Simulation summary

compound; space group; method; result
zirconium disilicide; Cmcm; HSE12s+SOC; unit cell volume (Z = 4) 198.2 Å³
Cl6HfKRb; F-43m; r2SCAN; "unit cell volume (Z = 4) 1019 Å³; volume per atom 28.30 Å³"